Simulation summary

With RPBE, we obtain for C1b MnNiSb a net moment per formula unit of 4.00 μB.

With hybrid DFT (HSE06), we obtain for KInTe2 [#122] a net moment per formula unit of 0.00 μB.

With DFT (r2SCAN), we obtain for CeFeO3 [#62] a net moment per formula unit of 0.00 μB.

Calculations on Rh2In3 [#164] with DFT (r2SCAN) yield a net moment per formula unit of 0.00 μB.

With rMS-RPBEl, we obtain for PtNi2Ga [#119] a net moment per formula unit of 0.95 μB.

With r²SCAN+rVV10, we obtain for Sr2Pb(PO4)2 [#166] a net moment per formula unit of 0.00 μB.

With HSE06+D3, we obtain for chalcopyrite CdGeP2 [I-42d] a net moment per formula unit of 0.00 μB.

Calculations on Ni3Co [#194] with optPBE-vdW yield a net moment per formula unit of 3.54 μB.

Calculations on CsThCuPo3 [#62] with r²SCAN+rVV10 yield a net moment per formula unit of 0.00 μB.

With DFT (r2SCAN), we obtain for YAsTe [#62] a net moment per formula unit of 0.00 μB.

With r²SCAN+rVV10, we obtain for Ag3Al5S9 [#5] a net moment per formula unit of 0.00 μB.

With DFT (r2SCAN), we obtain for BaMnIn3 [#221] (remark: other calculations of this phase find no net moment) a net moment per formula unit of 1.91 μB.

Calculations on LaNiGa [#62] with DFT (r2SCAN) yield a net moment per formula unit of 0.00 μB.

With r²SCAN+rVV10, we obtain for Sr2NiRh [R3m] a net moment per formula unit of 0.00 μB.

With LC-ωPBE, we obtain for Gd2O3 [#194] (remark: another spin order may be lower) a net moment per formula unit of 14.0 μB.

Calculations on Na2LaHgF8 [P-1] with DFT (r2SCAN) yield a net moment per formula unit of 1.00 μB.